DFT results

compound, space group, method, remark, net magnetic moment per f.u. [Bohr magnetons]
Ca5CrNi2O8, P4/mmm, DFT-HSE06, another spin order may be lower, 6.46
BiLi2O2I, "Amm2, #38", r2SCAN+rVV10, -, 0.00
GaCaSb2, "P21/c, #14", DFT-r2SCAN, -, 0.00
InNiNaF6, "P-31c, #163", r2SCAN+U, the magnetic order is undecided, 2.00
PtBiI, "Cmcm, #63", r2SCAN+rVV10, -, 0.00
NaPo, "P63/mmc, #194", r2SCAN+rVV10, -, 0.00
WCu2O4, "Fmm2, #42", r2SCANh, -, 0.00
Ru2Ba3NaO9, "P63/mmc, #194", DFT-r2SCAN, not the ground state, 5.00
La11Au12GeBi16, "P1, #1", HSEsol, -, 0.00
AlNaH4, "P-6, #174", DFT-r2SCAN, -, 0.00
CsTlBa2I6, R3, DFT-PBE, -, 0.00
TaSc2S5, "P2/c, #13", r2SCAN+rVV10, -, 0.00